crystal & symmetry & theory & result \\
\hline
YRu2GeSi & I4mm & r²SCAN & nearest neighbours (Ru–Si) 2.35 Å; nearest neighbours (Ru–Ge) 2.44 Å; nearest neighbours (Y–Ru) 3.17 Å \\
C2CaRu2 & I4/mmm & r²SCAN & nearest neighbours (Ru–C) 2.05 Å; nearest neighbours (Ca–Ru) 3.12 Å \\
CaCl6Cs2Hg & Fm-3m & r2SCAN+rVV10 & nearest neighbours (Hg–Cl) 2.65 Å; nearest neighbours (Ca–Cl) 2.68 Å; nearest neighbours (Cs–Cl) 3.77 Å \\
Zr2Pt4Zn3 & C2/m & r²SCAN & nearest neighbours (Zn–Zn) 2.46 Å; nearest neighbours (Pt–Zn) 2.69 Å; nearest neighbours (Zr–Pt) 2.77 Å \\
CFe2Si2Zr2 & C2/m & r²SCAN & nearest neighbours (Fe–C) 1.84 Å; nearest neighbours (Fe–Si) 2.31 Å; nearest neighbours (Zr–C) 2.42 Å \\
BCoTa & P21/m & r²SCAN & nearest neighbours (Co–B) 2.09 Å; nearest neighbours (Ta–B) 2.39 Å \\
KLu2F7 & Cmmm & r²SCAN & nearest neighbours (Lu–F) 2.13 Å; nearest neighbours (K–F) 2.95 Å \\
SrHgPaCl6 & P-31c & r2SCAN+rVV10 & nearest neighbours (Pa–Cl) 2.66 Å; nearest neighbours (Sr–Cl) 2.90 Å; nearest neighbours (Hg–Cl) 3.44 Å \\
C32H24N2O14Rh2 & P-1 & r2SCAN+rVV10 & nearest neighbours (H–C) 1.08 Å; nearest neighbours (O–O) 1.21 Å; nearest neighbours (C–O) 1.27 Å; nearest neighbours (N–C) 1.34 Å; nearest neighbours (C–C) 1.38 Å; nearest neighbours (Rh–O) 2.02 Å \\
Am4Mn3NiO12 & P-1 & r2SCAN+U & nearest neighbours (Mn–O) 1.90 Å; nearest neighbours (Ni–O) 2.03 Å; nearest neighbours (Am–O) 2.34 Å \\
LaCuGe & P-6m2 & r²SCAN & nearest neighbours (Cu–Ge) 2.45 Å; nearest neighbours (La–Cu) 3.24 Å \\
Na2AgPaBr8 & P2/m & r2SCAN+rVV10 & nearest neighbours (Ag–Br) 2.56 Å; nearest neighbours (Pa–Br) 2.70 Å; nearest neighbours (Na–Br) 2.81 Å \\
YScMg6 & P4/mmm & r²SCAN & nearest neighbours (Mg–Mg) 3.17 Å; nearest neighbours (Sc–Mg) 3.17 Å; nearest neighbours (Y–Mg) 3.28 Å \\
Ni2AuIn & I-4m2 & r²SCAN & nearest neighbours (Ni–Au) 2.71 Å; nearest neighbours (Ni–In) 2.71 Å \\
Ag2ClI & I-42d & r2SCAN+rVV10 & nearest neighbours (Ag–Cl) 2.59 Å; nearest neighbours (Ag–I) 2.81 Å \\
In3Pd12Ti & P4/mmm & r²SCAN & nearest neighbours (Pd–Pd) 2.72 Å; nearest neighbours (Ti–Pd) 2.72 Å; nearest neighbours (Pd–In) 2.80 Å \\
C10H15ClN4O2S & P-1 & r2SCAN+rVV10 & nearest neighbours (C–S) 1.67 Å; nearest neighbours (H–Cl) 2.06 Å \\
CoCuS2 & R-3m & r²SCAN & nearest neighbours (Cu–S) 2.14 Å; nearest neighbours (Co–S) 2.25 Å \\
CrCs3H6 & Fm-3m & r²SCAN & nearest neighbours (Cr–H) 1.75 Å; nearest neighbours (Cs–H) 2.87 Å \\
Ag2InMg & P4/mmm & r²SCAN & nearest neighbours (Mg–Ag) 2.86 Å; nearest neighbours (Ag–In) 2.98 Å \\
silver tantalate & R3c & r²SCAN & nearest neighbours (Ta–O) 1.97 Å; nearest neighbours (Ag–O) 2.44 Å \\
Na6O4Ra & P42/nmc & r²SCAN & nearest neighbours (Na–O) 2.31 Å; nearest neighbours (Ra–O) 2.59 Å \\
Ca4CdHg3 & R-3m & r²SCAN & nearest neighbours (Ca–Hg) 3.22 Å; nearest neighbours (Ca–Cd) 3.28 Å \\
Pu2Rb3Se6Y & C2/m & r2SCAN+rVV10 & nearest neighbours (Y–Se) 2.89 Å; nearest neighbours (Pu–Se) 2.94 Å; nearest neighbours (Rb–Se) 3.41 Å \\